First-principles data

Crystal  Symmetry  Case  Theory  Remark  ω<sub>max</sub>(Γ) [cm⁻¹]
InTl<sub>3</sub>K<sub>2</sub>Br<sub>6</sub>  C2, monoclinic  +1.5% biaxial strain in the (001) plane, other dimensions held  r2SCAN meta-GGA  without LO-TO splitting  118